DFT results

[r2SCAN] Ge1 Pb3 Te12 (#139): cell volume V = 1046 Å³, number of atoms in the cell = 32
[r2SCAN] Al2 Ba2 Ca1 Ge2 (#71): cell volume V (Z = 2) = 415.1 Å³
[PBE+D3(BJ)] Fe1 Mn2 O6 (#64) (remark: not the ground state): cell volume V = 391.6 Å³, number of atoms in the cell = 36
[MACE-MPA-0 (machine-learned potential)] Ge1 Pb2 Se4 Sn1 (#123): cell volume V = 223.4 Å³, number of atoms in the cell = 8
[r2SCAN] CaMn2P2 (P-3m1): cell volume V (Z = 1) = 97.10 Å³
[MACE-MPA-0 (machine-learned potential)] Al1 Au1 (#62): cell volume V = 140.1 Å³, number of atoms in the cell = 8
[rVV10] Sn4S5Te3 (P3m1): cell volume V (12 atoms) = 324.6 Å³
[PBEsol] YTaNi2Sn2 (R3m): cell volume V (hexagonal axes) = 341.3 Å³, number of atoms in the cell = 18
[r2SCAN] Hf1 Ir1 O6 Rb2 (#225): cell volume V (Z = 4) = 528.0 Å³
[rev-vdW-DF2] ordered Sn0.5Ge0.5Se (#11): cell volume V (8 atoms) = 204.6 Å³
[r2SCAN+U] Co1 O4 S1 (#152): cell volume V = 237.8 Å³, number of formula units Z = 3
[r2SCAN+rVV10] Rb2Pd3S4 (Fmmm): cell volume V = 866.9 Å³, number of formula units Z = 4, volume per atom = 24.08 Å³
[r2SCAN] Na1 O3 Ta1 (#70): cell volume V = 1051 Å³, number of atoms in the cell = 80
[SevenNet-0 (machine-learned potential)] Mn2RuPd6 (Fmmm): cell volume V (36 atoms) = 511.2 Å³
[LDA] Nb2 O5 (#59): cell volume V = 190.0 Å³, number of formula units Z = 2
[r2SCAN] TiMoN (I41md): cell volume V (12 atoms) = 143.6 Å³
[r2SCAN+rVV10] Ca1 Ga2 P2 (#194): cell volume V (Z = 2) = 207.2 Å³
[r2SCAN] Bi1 Pd9 V2 (#123): cell volume V (Z = 1) = 186.1 Å³, volume per atom = 15.51 Å³
[r2SCAN] Hf1 Mo1 Pd1 Ti1 (#99): cell volume V (4 atoms) = 67.41 Å³
[r2SCAN+rVV10] Hg1 S4 Ta2 (#166): cell volume V (hexagonal axes) = 433.2 Å³, number of atoms in the cell = 21
[r2SCAN] CsLiHfSe2S (Cmcm): cell volume V (24 atoms) = 628.3 Å³
[r2SCAN] B2 C2 Mg1 (#58): cell volume V (10 atoms) = 91.60 Å³
[SevenNet-l3i5+D3(BJ) (machine-learned potential)] C8H20AsLiO4 (#15): cell volume V = 1148 Å³, number of atoms in the cell = 136, volume per atom = 8.445 Å³
[r2SCAN] Ba2 Hf1 O6 Pd1 (#225): cell volume V = 544.8 Å³, number of formula units Z = 4, volume per atom = 13.62 Å³